Simulation summary

Crystal; Space group; Functional; Remark; Result
BaGa₄Se₇; Pc; r2SCAN+rVV10; -; "stiffness coefficient c11 75.0 GPa; stiffness coefficient c12 23.7 GPa; stiffness coefficient c13 19.2 GPa; stiffness coefficient c22 68.1 GPa; stiffness coefficient c23 18.3 GPa; stiffness coefficient c33 57.7 GPa"
YRhSi₂; Cmcm; DFT (r2SCAN); -; "stiffness coefficient c44 43.6 GPa; stiffness coefficient c55 32.8 GPa; stiffness coefficient c66 54.3 GPa"
MnAlGe; Pnma; DFT (r2SCAN); -; "stiffness coefficient c11 150 GPa; stiffness coefficient c12 42.2 GPa; stiffness coefficient c13 32.9 GPa; stiffness coefficient c22 128 GPa; stiffness coefficient c23 32.3 GPa; stiffness coefficient c33 145 GPa"
YSc₂Cu₄Si₄; Immm; DFT (r2SCAN); -; "stiffness coefficient c44 83.1 GPa; stiffness coefficient c55 81.6 GPa; stiffness coefficient c66 108 GPa"
K₃CeP₂S₈; P2₁/c; r2SCAN+rVV10; elastically unstable; "stiffness coefficient c11 35.3 GPa; stiffness coefficient c12 13.9 GPa; stiffness coefficient c13 15.7 GPa; stiffness coefficient c22 36.9 GPa; stiffness coefficient c23 13.5 GPa; stiffness coefficient c33 30.9 GPa"
UFeB₄; Pbam; DFT (r2SCAN); -; "stiffness coefficient c11 534 GPa; stiffness coefficient c12 74.9 GPa; stiffness coefficient c13 111 GPa; stiffness coefficient c22 543 GPa; stiffness coefficient c23 113 GPa; stiffness coefficient c33 378 GPa"
SrSnO₃; P4/mbm; DFT (r2SCAN); -; "stiffness coefficient c11 265 GPa; stiffness coefficient c12 97.2 GPa; stiffness coefficient c13 108 GPa; stiffness coefficient c33 310 GPa; stiffness coefficient c44 98.2 GPa; stiffness coefficient c66 101 GPa"
SnSi(PO₄)₂; C2/m; DFT (r2SCAN); -; "stiffness coefficient c44 54.9 GPa; stiffness coefficient c55 45.9 GPa; stiffness coefficient c66 75.9 GPa; stiffness coefficient c15 -23.9 GPa; stiffness coefficient c25 -21.7 GPa; stiffness coefficient c35 -19.3 GPa"
Pt₂TiS₆; C2/m; r2SCAN+rVV10; -; "stiffness coefficient c11 37.2 GPa; stiffness coefficient c12 14.8 GPa; stiffness coefficient c13 18.0 GPa; stiffness coefficient c22 168 GPa; stiffness coefficient c23 35.0 GPa; stiffness coefficient c33 115 GPa"
K₇SrLu₂B₁₅O₃₀; R32; DFT (r2SCAN); -; "stiffness coefficient c11 76.1 GPa; stiffness coefficient c12 36.1 GPa; stiffness coefficient c13 42.1 GPa; stiffness coefficient c33 84.2 GPa; stiffness coefficient c44 36.9 GPa; stiffness coefficient c14 20.5 GPa"
HfZr₃Cu₂; P4mm; DFT (r2SCAN); -; "stiffness coefficient c11 193 GPa; stiffness coefficient c12 67.0 GPa; stiffness coefficient c13 93.6 GPa; stiffness coefficient c33 159 GPa; stiffness coefficient c44 65.8 GPa; stiffness coefficient c66 37.5 GPa"
ZnSc₂F₈; C2/m; DFT (r2SCAN); -; "stiffness coefficient c44 27.4 GPa; stiffness coefficient c55 68.0 GPa; stiffness coefficient c66 34.0 GPa; stiffness coefficient c15 -52.6 GPa; stiffness coefficient c25 16.8 GPa; stiffness coefficient c35 -10.4 GPa"
C₁₆H₂₃N₃O₆; P1; r2SCAN+rVV10; -; "stiffness coefficient c45 0.3 GPa; stiffness coefficient c46 0.1 GPa; stiffness coefficient c56 -0.8 GPa"
TaRhGa; P6̄2m; DFT (r2SCAN); -; "stiffness coefficient c11 367 GPa; stiffness coefficient c12 172 GPa; stiffness coefficient c13 141 GPa; stiffness coefficient c33 338 GPa; stiffness coefficient c44 87.1 GPa"
Cs₂NaVO₄; P2₁/m; DFT (r2SCAN); -; "stiffness coefficient c44 16.2 GPa; stiffness coefficient c55 20.7 GPa; stiffness coefficient c66 8.1 GPa; stiffness coefficient c15 1.5 GPa; stiffness coefficient c25 1.2 GPa; stiffness coefficient c35 4.5 GPa"
Mg2Ga; P-62m; DFT (r2SCAN); -; "stiffness coefficient c11 97.0 GPa; stiffness coefficient c12 31.0 GPa; stiffness coefficient c13 40.2 GPa; stiffness coefficient c33 56.0 GPa; stiffness coefficient c44 28.1 GPa"
Ni5O8; C2/m; r2SCAN+U; -; stiffness coefficient c46 1.5 GPa
Y₂Ag₄Al₃; Fmmm; DFT (r2SCAN); elastically unstable; "stiffness coefficient c11 171 GPa; stiffness coefficient c12 53.8 GPa; stiffness coefficient c13 41.9 GPa; stiffness coefficient c22 169 GPa; stiffness coefficient c23 58.3 GPa; stiffness coefficient c33 181 GPa"
Ba₄Ga₃Ge; Pmm2; DFT (r2SCAN); -; "stiffness coefficient c11 57.1 GPa; stiffness coefficient c12 15.9 GPa; stiffness coefficient c13 11.7 GPa; stiffness coefficient c22 51.5 GPa; stiffness coefficient c23 19.9 GPa; stiffness coefficient c33 29.6 GPa"
Ag₂HfF₆; P2₁/c; DFT (r2SCAN); -; "stiffness coefficient c44 6.6 GPa; stiffness coefficient c55 7.5 GPa; stiffness coefficient c66 6.3 GPa; stiffness coefficient c15 4.7 GPa; stiffness coefficient c25 5.0 GPa; stiffness coefficient c35 3.3 GPa"
Ca₅CuIn₄; P4/mmm; DFT (r2SCAN); -; "stiffness coefficient c11 54.2 GPa; stiffness coefficient c12 26.3 GPa; stiffness coefficient c13 33.4 GPa; stiffness coefficient c33 49.7 GPa; stiffness coefficient c44 32.5 GPa; stiffness coefficient c66 35.5 GPa"
Y₄GePS₂; P2/m; DFT (r2SCAN); -; stiffness coefficient c46 16.8 GPa
C₂H₈Ag₂ClN₅O₃S₂; P1̄; r2SCAN+rVV10; -; "stiffness coefficient c45 -2.5 GPa; stiffness coefficient c46 -0.1 GPa; stiffness coefficient c56 -3.6 GPa"
TaNb; Fd3̄m; DFT (r2SCAN); -; "stiffness coefficient c11 263 GPa; stiffness coefficient c12 152 GPa; stiffness coefficient c44 45.6 GPa"
SrCu₂; I4₁/amd; DFT (r2SCAN); -; "stiffness coefficient c11 76.4 GPa; stiffness coefficient c12 34.8 GPa; stiffness coefficient c13 40.5 GPa; stiffness coefficient c33 90.2 GPa; stiffness coefficient c44 24.7 GPa; stiffness coefficient c66 27.4 GPa"
D022 NbPd₃; I4/mmm; DFT (r2SCAN); -; "stiffness coefficient c11 288 GPa; stiffness coefficient c12 195 GPa; stiffness coefficient c13 169 GPa; stiffness coefficient c33 311 GPa; stiffness coefficient c44 112 GPa; stiffness coefficient c66 118 GPa"
NiSbAs; Pmn2₁; DFT (r2SCAN); -; "stiffness coefficient c44 74.8 GPa; stiffness coefficient c55 45.8 GPa; stiffness coefficient c66 67.0 GPa"
Sr₂Ni₂Ge₂N; C2/m; DFT (r2SCAN); -; "stiffness coefficient c11 81.5 GPa; stiffness coefficient c12 49.1 GPa; stiffness coefficient c13 37.4 GPa; stiffness coefficient c22 133 GPa; stiffness coefficient c23 58.9 GPa; stiffness coefficient c33 92.1 GPa"
Zr5TaRh6; C2/m; DFT (r2SCAN); -; "stiffness coefficient c44 79.1 GPa; stiffness coefficient c55 45.0 GPa; stiffness coefficient c66 95.9 GPa; stiffness coefficient c15 8.2 GPa; stiffness coefficient c25 -5.3 GPa; stiffness coefficient c35 0.1 GPa"
beta-ZrNBr; -; r2SCAN+rVV10; -; "stiffness coefficient c11 173 GPa; stiffness coefficient c12 72.8 GPa; stiffness coefficient c13 16.1 GPa; stiffness coefficient c33 48.5 GPa; stiffness coefficient c44 10.2 GPa; stiffness coefficient c14 0.4 GPa"
Y₆CuAg₅; Immm; DFT (r2SCAN); -; "stiffness coefficient c11 115 GPa; stiffness coefficient c12 55.4 GPa; stiffness coefficient c13 46.8 GPa; stiffness coefficient c22 106 GPa; stiffness coefficient c23 55.9 GPa; stiffness coefficient c33 115 GPa"
ZnInAlSe₄; I4̄; r2SCAN+rVV10; -; stiffness coefficient c16 -1.6 GPa